tetragonal Mn8Co (I4/mmm)
functional: PBEsol+DMFT
remark: not the ground state
electronic specific heat coefficient C_el/T: 63.486 mJ/(mol K²)